crystal  space group  system  functional  remark  defect formation enthalpy with the Fermi energy at midgap [eV]
In3GaP4  P-43m  interstitial H, in the growth that favours it most  r2SCAN with HSE06 band edges  -  1.64
CdMgTe2  No. 160  Li atom occupying a Cd lattice site (Li_Cd), at the allowed chemical potentials that minimize its formation energy  r2SCAN+rVV10 with HSE06 band edges  -  0.23
AlGaP2  No. 115  Al vacancy defect (Vac_Al), at the allowed chemical potentials that minimize its formation energy  r2SCAN with HSE06 band edges  further charges may be stable  3.51
Mg5(BO3)3F  Pnma  Al on Mg's site, site 4c at 0.08 0.25 0.0, in the growth that favours it most  r2SCAN with HSE06 band edges  -  0.23
InGaS3  Cmc21  In vacancy, in the growth that favours it most  r2SCAN+rVV10 with HSE06 band edges  further charges may be stable  2.28
hexagonal BaTiO3  P63/mmc  F on O's site, site 6h at 0.52 0.04 0.25, in the growth that favours it most  r2SCAN with HSE06 band edges  further charges may be stable; The perfect crystal gains by a distortion that a defect or a carrier set off in another calculation, so it is probably unstable at 0 K, and these numbers are for the undistorted form; Its formation energy is below zero at every Fermi level, so either the crystal takes up this defect in bulk, or a competing phase that would limit it isn't listed  -1.90
Ga2Ag2Se3S  No. 5  Ga vacancy defect (Vac_Ga), at the allowed chemical potentials that minimize its formation energy  r2SCAN with HSE06 band edges  -  1.94
Cu2InGaTe2Se2  C2  interstitial H, in the growth that favours it most  r2SCAN+rVV10 with HSE06 band edges  -  1.75
Zn3MgO4  No. 8  Mg on the Zn site (Mg_Zn), 2a position (0.25, 0, 0.91), optimal growth conditions for forming this defect  r2SCAN with HSE06 band edges  -  0.11
CdZn4S5  P3m1  interstitial S, in the growth that favours it most  r2SCAN with HSE06 band edges  further charges may be stable  1.76
Mg2SrS3  No. 164  F atom occupying a S lattice site (F_S), Wyckoff position 2d (1/3, 2/3, 0.8), most favorable growth conditions for the defect  r2SCAN with HSE06 band edges  -  -0.17
MgCu2SiSe3S  No. 8  S vacancy defect (Vac_S), at the allowed chemical potentials that minimize its formation energy  r2SCAN with HSE06 band edges  -  2.34
3R-WSe2  No. 160  Ni atom occupying a W lattice site (Ni_W), at the allowed chemical potentials that minimize its formation energy  r2SCAN+rVV10 with HSE06 band edges  -  2.39
PbNaB5O9  No. 14  O vacancy defect (Vac_O), Wyck. 4e, frac. coords 0.43 0.63 0.73, defect's lowest-energy growth limit  r2SCAN with HSE06 band edges  further charges may be stable  2.42
Y4GeTe4  No. 12  N atom occupying a Te lattice site (N_Te), 4i, frac. coords. 0.4 0 0.6, growth conditions minimizing the defect's E_form  r2SCAN+rVV10 with HSE06 band edges  further charges may be stable  1.68
Ag2CuPS4  I-4  S vacancy, in the growth that favours it most  r2SCAN with HSE06 band edges  further charges may be stable  1.20
Ga4Se3S  No. 186  Se vacancy defect (Vac_Se), 2a position (0, 0, 0.36), optimal growth conditions for forming this defect  r2SCAN+rVV10 with HSE06 band edges  -  1.52
Ruddlesden-Popper Zn2K3F7  -  F vacancy defect (Vac_F), Wyckoff site 2b, x = 0, y = 0, z = 0.5, growth conditions minimizing the defect formation energy  r2SCAN with HSE06 band edges  -  0.05
Al2MgSe4  No. 166  Se self-interstitial (Se_i), at the allowed chemical potentials that minimize its formation energy  r2SCAN+rVV10 with HSE06 band edges  further charges may be stable  1.68
wolframite-type TaScO4  -  Sc vacancy defect (Vac_Sc), at the allowed chemical potentials that minimize its formation energy  r2SCAN with HSE06 band edges  further charges may be stable  1.93